| Compound | Symmetry | System | Method | Remark | Result |
|---|---|---|---|---|---|
| SrCo2Ge2 | I4/mmm, #139 | - | r2SCAN meta-GGA | - | volume per atom 17.9 A^3/atom |
| RhIrGa2 | Fm-3m, #225 | - | r2SCAN meta-GGA | - | volume per atom 13.7 A^3/atom |
| BiSbTe3 | P21/m, #11 | sheet, 2L | PET-MAD-S 1.6+D3(BJ) (machine-learned potential) | - | cleaving energy 0.33 J/m² |
| MgAlSi | P4/nmm, #129 | in the NaAlSi lattice | DFT (PBEsol) | doubtful | Drude plasma energy ħω_p along the c axis 5.402 eV |